Simulation summary

Formula, Symmetry, Method, Nearest neighbours (Nb–V) [Å], Nearest neighbours (Ta–Nb) [Å]
tetragonal Ta₄Nb₅V, P4/mmm, r2SCAN, 2.79, 2.85